rhombohedral gallium scandium aluminum oxide (GaScAl2O6) in R3 by DFT (PBEsol) → unit cell volume (hexagonal axes, Z = 3) 284.3 Å³, volume per atom 9.478 Å³
orthorhombic Pb2ZnSSe2 in Cmc21 by r2SCAN meta-GGA → unit cell volume (Z = 4) 666.3 Å³
monoclinic InAl3BN5 in Cm by HSE06 hybrid DFT → unit cell volume (Z = 2) 203.9 Å³, volume per atom 10.20 Å³
orthorhombic calcium holmium copper sulfide (CaHoCuS3) in Cmcm by r2SCAN meta-GGA → unit cell volume (24 atoms) 489.8 Å³
monoclinic Al4TeS3Se2 in Cm by DFT (PBEsol) → unit cell volume (20 atoms) 523.1 Å³
tetragonal cesium mercury fluoride (Cs2HgF4) in I4/mmm by SevenNet-l3i5 (machine-learned potential) → unit cell volume (14 atoms) 331.0 Å³
rhombohedral potassium uranium fluoride (KUF6) in R-3 by SevenNet-0 (machine-learned potential) → unit cell volume (hexagonal axes) 430.6 Å³, number of atoms in the cell 24
SrScPt in P4/nmm by r2SCAN meta-GGA → unit cell volume 162.6 Å³, number of formula units Z 2